Calculated properties

Cs2Cd3Te4 [Ibam] by r2SCAN+rVV10 => volume of the conventional unit cell (Z = 4) 1370 Å³, volume per atom 38.06 Å³
Pb3SnSTe3 [R3m] by DFT-HSE06 => volume of the conventional unit cell (hexagonal axes) 764.9 Å³, number of formula units Z 3
BaAlGa [P-6m2] by PBE+D3(BJ) => volume of the conventional unit cell 88.63 Å³, number of atoms in the cell 3, volume per atom 29.54 Å³
InGa2AlP4 [P-42m] by DFT-r2SCAN => volume of the conventional unit cell 172.6 Å³, number of atoms in the cell 8